* Mg2 O4 V1 (space group No. 141): r²SCAN cell volume per atom 10.3 Å³ per atom
* Ag1 Pt4 (space group No. 87): r²SCAN cell volume per atom 15.6 Å³ per atom
* ordered SrSe0.5S0.5 (space group No. 166): HSE cell volume per atom 29.1 Å³ per atom
* Ba4 Cr3 O10 (space group No. 139): r²SCAN cell volume per atom 13.2 Å³ per atom
* Sc2GeO2 (space group I4/mmm): r²SCAN cell volume per atom 15.8 Å³ per atom
* La4Ag2InGa (space group R-3m): r²SCAN cell volume per atom 28.6 Å³ per atom
* Ba1 La1 Pd2 Sb2 (space group No. 164): r²SCAN cell volume per atom 27.9 Å³ per atom
* Al2 Fe1 U1 (space group No. 63): r²SCAN cell volume per atom 17.0 Å³ per atom
* Cu2CdIn2Se5 (space group Cm): GGA-PBEsol cell volume per atom 24.8 Å³ per atom
* Mo1 O3 Zn1 (space group No. 167): r2SCAN+U cell volume per atom 11.2 Å³ per atom
* HgZn4S3Se2 (space group Imm2): DFT-LDA cell volume per atom 21.0 Å³ per atom
* In1 Mg1 Pt2 (space group No. 25): HISS cell volume per atom 16.5 Å³ per atom